Calculations on Ag2F5 (space group No. 2) with r2SCAN meta-GGA yield an elastic constant (C44) of 18.9 GPa, an elastic constant (C55) of 20.7 GPa, an elastic constant (C66) of 12.7 GPa, an elastic constant (C14) of -4.0 GPa, an elastic constant (C15) of -1.7 GPa and an elastic constant (C16) of -0.6 GPa. Calculations on Ag2CdGeS4 (space group No. 31) with r2SCAN meta-GGA yield an electron Frohlich coupling of 0.460, an electron polaron binding of 14 meV, an electron polaron mass of 0.18 m_e, a hole Frohlich coupling of 1.03, a hole polaron binding of 31 meV and a mean longitudinal polar phonon of 30 meV. Calculations on Al4IrRhSr2 (space group No. 38) with r2SCAN meta-GGA yield a calculated band gap of 0.00 eV. With GGA-PBEsol, we obtain for ordered CdS0.8Se0.2 (space group No. 160) (under biaxial strain of +0.5% in the (0001) plane) a volume of 25.6 Å³/atom.